Q: What does HSE06 give for hexagonal NaCaAs [P-62m]?
A: The total magnetic moment is 0.00 μB per formula unit.

Q: What does r2SCAN give for Ca7Co4Sn13 [P4/m]?
A: The magnetic moment is 0.00 μB/formula unit.

Q: What does WC give for CsCrTe2 [C2/m] (remark: another spin order may be lower)?
A: The net magnetic moment per formula unit is 3.0 μB.

Task: estimate the r2SCAN result for tetragonal Fe2AlSn [P4/nmm] (remark: the magnetic order is undecided).
Answer: magnetic moment per formula unit 4.87 μB

Task: estimate the LDA result for CeH3O3 [P63/m] (remark: another spin order may be lower).
Answer: net magnetic moment 1.00 μB/formula unit

Task: estimate the r2SCAN+rVV10 result for monoclinic CoCu2Al [C2/m] (remark: another spin order may be lower).
Answer: magnetic moment per formula unit 1.02 μB

Q: What does r2SCAN give for trigonal CsNa3Th2F12 [P-3]?
A: The net moment is 0.00 μB per formula unit.

Task: estimate the PBE result for orthorhombic CrSb2 [Pnnm] (remark: other calculations of this phase find no net moment).
Answer: net magnetic moment 2.02 μB/formula unit

Task: estimate the HSE06+D3 result for trigonal In11Si12AsSe36 [P321].
Answer: net moment 0.00 μB/formula unit

Task: estimate the WC result for monoclinic Ti3VO8 [C2/m] (remark: another spin order may be lower).
Answer: magnetic moment 1.00 μB per formula unit

Task: estimate the LDA+U result for orthorhombic LaPrPt10 [Immm] (remark: another spin order may be lower).
Answer: net magnetic moment per formula unit 2.02 μB

Task: estimate the PBE result for cubic VMnRh2 [Fm-3m].
Answer: magnetic moment 4.90 μB/formula unit

Task: estimate the r2SCAN result for hexagonal Ni12Pt2Si7 [P-6].
Answer: net magnetic moment 0.00 μB per formula unit

Q: What does r2SCAN give for tetragonal Mn2AuGa [P4/mmm]?
A: The total magnetic moment is 0.00 μB/formula unit.

Task: estimate the r2SCAN result for monoclinic Ca3Y2TaN6 [C2/m].
Answer: total magnetic moment 0.4 μB/formula unit

Task: estimate the r2SCAN result for triclinic Ba24Sr11VO36 [P1] (remark: the magnetic order is undecided).
Answer: net magnetic moment 3.00 μB per formula unit

Task: estimate the r2SCAN+rVV10 result for monoclinic Ca(NH2)2 [C2/m].
Answer: magnetic moment per formula unit 0.00 μB

Q: What does HSE06 give for monoclinic Sr5Ti2N6 [C2/c]?
A: The total magnetic moment is 0.00 μB per formula unit.

Task: estimate the vdW-DF3-opt2 result for eskolaite (Cr2O3) (remark: in its own antiferromagnetic order).
Answer: magnetic moment 0.00 μB per formula unit

Task: estimate the r2SCAN result for hexagonal Co6ZnGaGe4 [P6/mmm] (remark: another spin order may be lower).
Answer: magnetic moment per formula unit 3.10 μB

Q: What does r2SCAN give for TaV2Al [Fm-3m]?
A: The magnetic moment per formula unit is 0.00 μB.

Q: What does r2SCAN+rVV10 give for tetragonal AgSnF5 [I-4]?
A: The total magnetic moment is 0.00 μB per formula unit.

Task: estimate the r2SCAN+rVV10 result for tetragonal KLi2BN2 [I4/mmm].
Answer: total spin moment 0.00 μB/formula unit

Q: What does r2SCANh give for cubic AcAs [Fm-3m]?
A: The net magnetic moment is 0.00 μB per formula unit.

Task: estimate the r2SCAN result for MAX-phase Ti2AlN.
Answer: magnetic moment 0.00 μB per formula unit

Q: What does PBEsol give for LiMgPdSn-type MnFeCoGe?
A: The net magnetic moment is 4.01 μB per formula unit.

Q: What does LDA give for high-temperature hexagonal CsCuCl3?
A: The total magnetic moment is 0.99 μB per formula unit.

Q: What does r2SCAN give for orthorhombic Rb2LiAsO4 [Cmc21]?
A: The net moment per formula unit is 0.00 μB.

Task: estimate the r2SCAN+rVV10 result for RbCuCl2 [R-3m].
Answer: total spin moment 0.00 μB/formula unit

Q: What does r2SCAN give for Sr7MnRu8F48 [P1] (remark: the magnetic order is undecided)?
A: The net moment per formula unit is 11.00 μB.

Task: estimate the r2SCAN result for trigonal NaMgHf3Zr [P-3m1].
Answer: total spin moment per formula unit 0.00 μB

Q: What does r2SCAN give for monoclinic RuBe3 [P21/c]?
A: The magnetic moment is 0.00 μB per formula unit.